[r²SCAN+rVV10] Fr3Ca2I7 (space group I4/mmm): avg. Bader vol. (Fr) = 47.8 Å³, avg. Bader vol. (Ca) = 14.1 Å³, avg. Bader vol. (I) = 55.5 Å³
[SevenNet-0 (machine-learned potential)] MgZr3Ir2NiAlGa (space group Pm): modulus of rigidity (Hill average) = 19.49 GPa, VRH Young's modulus = 55.45 GPa, maximum zone-centre phonon frequency ω_max of the modelled cell = 280.5 1/cm, mixing enthalpy with respect to Amm2 MgZr3Ir2NiAl2 and Amm2 MgZr3Ir2NiGa2 = -0.373 meV/atom, Poisson's ratio (Voigt–Reuss–Hill average) = 0.423, longitudinal wave velocity of the polycrystalline aggregate = 4.064 km s⁻¹
[r²SCAN+rVV10] Sr3GeTe4 (space group Pmn21): Sr rms displacement from equilibrium along a, ⟨u_a²⟩^(1/2), at 298 K = 0.114 Å, u_rms(Sr) along b at 298 K = 0.117 Å, u_rms of Sr along c at 298 K = 0.117 Å, Ge rms displacement from equilibrium along a, ⟨u_a²⟩^(1/2), at 298 K = 0.221 Å, u_rms(Ge) along b at 298 K = 0.142 Å, u_rms of Ge along c at 298 K = 0.142 Å
[DFT-r2SCAN] Sc5Sn2As (space group I4/mcm) (remark: metallic, and in good metals electrons carry most of the heat): ratio of bulk to shear moduli (K/G) = 2.17, compressional wave velocity = 4.87 km s⁻¹, speed of sound (transverse waves) = 2.60 km s⁻¹, average acoustic velocity = 2.90 km s⁻¹, T_Debye = 307 K, minimal lattice thermal conductivity (k_min) = 0.71 W/(m K)
[r²SCAN+rVV10] Cu (111)/V2C (110) (ζ-Fe2N type) stack: W_sep = 3.24 J/m², work of adhesion Wad (at most 2γ_metal) = 3.24 J/m², contact angle θ = 42 deg, interfacial separation = 1.75 Å
[DFT-r2SCAN] Ga2Al2GeO8 (space group C2/m): ε(0) = 9.0
[DFT (LDA)] In2BPSb2 (space group I-4m2): calculated bandgap energy = 0.00 eV
[DFT-r2SCAN] CaAg2GeS4 (space group I222): volume = 21.9 A^3/atom